First-principles data

Compound & Theory & Remark & Valence offset (film less substrate) [eV] & Conduction offset (film less substrate) [eV] & measured \\
\hline
R$\bar{3}$m CuAlO$_{2}$(01$\bar{1}$2) covered by I$\bar{4}$2d MgGeP$_{2}$(101) & r²SCAN+rVV10 with HSE06 band edges & - & 1.07 & -0.35 & - \\
Pm$\bar{3}$m ScF$_{3}$(100) covered by I4$_{1}$/a BaMoO$_{4}$(001) & r²SCAN+rVV10 with HSE06 band edges & - & 2.36 & -0.91 & - \\
P-4m2 AlInP2(001) [zincblende (100)] on F-43m CuBr(100), fit 2 & r²SCAN+rVV10 with HSE06 band edges & this method missed its lab check & -0.17 & -0.17 & - \\
P-4m2 AlInP2(100) [zincblende (110)] on P-4m2 InGaP2(100) [zincblende (110)] & r²SCAN+rVV10 with dielectric-dependent hybrid r²SCAN band edges & not checked against measurements & -0.31 & 0.17 & - \\
Pnma ThSe2(100) on Fd-3m Ge(100) & r²SCAN+rVV10 with HSE06 band edges & - & -1.28 & -0.896 & - \\
I$\bar{4}$2d CuInSe$_{2}$(101) covered by F$\bar{4}$3m CdS(110), fit 2 & r²SCAN+rVV10 with HSE06 band edges & - & -0.988 & 0.381 & the interface of CdS with CuInSe2: valence band offset = 0.8 eV (CuInSe2's edge is the higher, polycrystal, Cu-poor CuInSe2 film surface, chemical bath deposited CdS with S/Se intermixing, photoelectron spectroscopy); the interface of CdS with CuInSe2 (chalcopyrite): conduction band offset = 0.7 eV (in size, single crystal, (011) face, 298 K, CdS deposited at room temperature, non-reactive interface, photoelectron spectroscopy) \\
I$\bar{4}$2d CdSnP$_{2}$(110) covered by I$\bar{4}$2d CuAlTe$_{2}$(110) & r²SCAN+rVV10 & not checked against measurements & 0.51 & 1.24 & - \\
I4/mmm Rb$_{2}$HgO$_{2}$(001) covered by F$\bar{4}$3m BN(100) & r²SCAN+rVV10 with HSE06 band edges & - & 0.524 & 2.92 & - \\
Fd$\bar{3}$m Si(100) covered by Pnma PrScO$_{3}$(001), fit 3 & r²SCAN+rVV10 with HSE06 band edges & 4f levels left out & -3.67 & 1.28 & - \\
I$\bar{4}$2d ZnSiAs$_{2}$(101) covered by I$\bar{4}$2d AgInS$_{2}$(101), fit 2 & r²SCAN+rVV10 with HSE06 band edges & this method missed its lab check & -0.41 & -0.65 & - \\
F$\bar{4}$3m InP(100) covered by Fm$\bar{3}$m CaSe(100) & r²SCAN+rVV10 with HSE06 band edges & - & -0.90 & 0.57 & - \\
P42/mnm MgF2(101) on P-1 HfZrO4(110) [baddeleyite (110)] & r²SCAN+rVV10 with HSE06 band edges & - & -2.71 & 1.56 & - \\
P4$_{2}$/mnm GeO$_{2}$(110) covered by F$\bar{4}$3m InAs(110) & r²SCAN+rVV10 with HSE06 band edges & - & 2.69 & -0.764 & - \\
P63/mmc InGaO3(0001) on R-3m CdCl2(0001) & r²SCAN+rVV10 with HSE06 band edges & - & 0.957 & -0.608 & - \\
Fd$\bar{3}$m Si(100) covered by Pbcn Rh$_{2}$S$_{3}$(100) & r²SCAN+rVV10 with HSE06 band edges & - & -0.182 & -0.152 & - \\
P63/mmc MoS2(0001) on R-3m KNdS2(0001) & r²SCAN+rVV10 with HSE06 band edges & 4f levels left out & -0.86 & -2.48 & - \\